Calculated properties

W6Si3CN2 in P2, monoclinic was studied in LAK (remark: doubtful: it includes the strain energy of another functional's geometry), where its mixing energy relative to W2SiN and W2SiC in the Pmm2 structure equals -13.89 meV/atom.